First-principles data

## Hf2ZrTi7Zn10 (I4mm)
PBEsol results
cell volume V: 626.9 Å³
number of formula units Z: 2
volume per atom: 15.67 Å³

## W4SeS3Te4 (Pm)
r2SCAN+rVV10 results
volume of the conventional unit cell: 265.4 Å³
number of formula units Z: 1
volume per atom: 22.12 Å³

## MnPd4 (#2)
PET-OMat-S (machine-learned potential) results
unit-cell volume: 76.02 Å³
number of atoms in the cell: 5
volume per atom: 15.20 Å³

## BaAgAs (P63/mmc)
PBE results
unit cell volume (Z = 2): 170.0 Å³
volume per atom: 28.33 Å³

## Sr4Pd (#139)
r2SCAN+rVV10 results
unit cell volume: 452.4 Å³
number of formula units Z: 2

## RbTlSb (#12)
r2SCAN+rVV10 results
unit cell volume (Z = 4): 437.0 Å³

## Cs4CoO2Te (#141)
r2SCAN results
conventional cell volume (32 atoms): 1405 Å³
volume per atom: 43.92 Å³

## GaAl2Sb3 (C2221)
r2SCAN results
unit cell volume (Z = 4): 704.0 Å³
volume per atom: 29.34 Å³

## HfTiPd4Al2 (#187)
BEEF-vdW results
conventional cell volume: 134.6 Å³
number of atoms in the cell: 8
volume per atom: 16.82 Å³

## NbPd2 (#69)
PBEsol results
remark: doubtful: it relaxed to a cell whose proportions differ from the given one's by over 8%
cell volume V: 186.9 Å³
number of formula units Z: 4

## Nb3In (#223)
r2SCAN+SOC results
unit-cell volume (8 atoms): 149.6 Å³
volume per atom: 18.70 Å³

## AgYGaSn (#47)
MACE-MPA-0 (machine-learned potential) results
unit-cell volume (4 atoms): 88.34 Å³

## alpha-cristobalite SiO2
PBEsol results
remark: doubtful
unit-cell volume (Z = 4): 179.3 Å³

## Hg2Zn33IrTe36 (#25)
r2SCAN results
volume of the conventional unit cell (72 atoms): 2076 Å³

## PaIr3 (Pm-3m)
optB86b-vdW results
unit cell volume (Z = 1): 67.46 Å³

## Pb3Nb2ZrO9 (#164)
r2SCAN+rVV10 results
unit cell volume: 203.9 Å³
number of atoms in the cell: 15
volume per atom: 13.59 Å³

## ZrWSi2 (#47)
LDA results
conventional cell volume (4 atoms): 61.66 Å³
volume per atom: 15.42 Å³

## ThSbSe (#71)
r2SCAN results
cell volume V (12 atoms): 354.0 Å³

## La5Sc3O12 (P-1)
HSE06 results
conventional cell volume: 286.0 Å³
number of formula units Z: 1

## AgPuO4 (#65)
r2SCAN results
volume of the conventional unit cell: 169.2 Å³
number of formula units Z: 2
volume per atom: 14.10 Å³

## Cd3O2Cl2 (#14)
LDA results
cell volume V (Z = 2): 246.0 Å³
volume per atom: 17.57 Å³

## Sc2Sb2SeS5 (#6)
LDA results
volume of the conventional unit cell: 221.6 Å³
number of formula units Z: 1
volume per atom: 22.16 Å³

## type-II clathrate Ge (Fd-3m)
r2SCAN+rVV10 results
conventional cell volume: 3513 Å³
number of atoms in the cell: 136
volume per atom: 25.83 Å³

## BiOF (#99)
PBE results
unit cell volume: 291.4 Å³
number of atoms in the cell: 18
volume per atom: 16.19 Å³

## SrLi2Al3 (#191)
HSE06 results
cell volume V (6 atoms): 122.8 Å³

## VCoNi (Imm2)
r2SCAN results
unit cell volume: 66.52 Å³
number of formula units Z: 2

## YScOSe2 (#129)
AM05 results
unit cell volume (10 atoms): 201.8 Å³
volume per atom: 20.18 Å³

## KLi2SbS4 (#121)
r2SCAN results
unit cell volume: 384.2 Å³
number of atoms in the cell: 16

## KLi2OsBr8 (P-1)
r2SCAN+rVV10 results
unit cell volume (Z = 1): 352.7 Å³

## gamma′-Co4N
r2SCAN results
volume of the conventional unit cell: 51.00 Å³
number of atoms in the cell: 5

## TaAu3 (#59)
r2SCAN results
unit cell volume (Z = 2): 137.9 Å³
volume per atom: 17.24 Å³

## KZnSbBr2Cl4 (C2)
r2SCAN+rVV10 results
cell volume V (Z = 2): 532.4 Å³